Th5CdSe4 in I4/m | r2SCAN+rVV10 | conventional cell volume (Z = 2): 542.0 Å³
IrCo2RuSi8 in Pmmm | PBEsol | conventional cell volume (12 atoms): 164.0 Å³
Y3LuNi16Cd4 in P-43m | BEEF-vdW | conventional cell volume: 353.1 Å³ | number of formula units Z: 1
Sn2GePb5 in P3m1 | PET-OMat-S (machine-learned potential) | conventional cell volume (Z = 2): 627.8 Å³